beta-dimagnesium silicide was studied in r²SCAN with independent particles and G0W0's gap (remark: on G0W0's gap), where its limiting solar efficiency of a film 500 nm thick equals 1.7 % and its absorption coefficient at 1064 nm equals 0.00 per μm.